Calculated properties

La2Fe12P7 (space group Pm, #6) by DFT (r2SCAN) -> Drude plasma frequency 1.13 eV, root mean square (RMS) electron velocity on the Fermi surface 1.17 ×10⁵ m/s, bulk resistivity × electron mean free path 49.3 ×10⁻¹⁶ Ω m², smallest principal plasma frequency 0.91 eV, maximum plasma energy ħω_p 1.28 eV, figure of merit ρλ along the optimal transport axis 38.2 ×10⁻¹⁶ Ω m²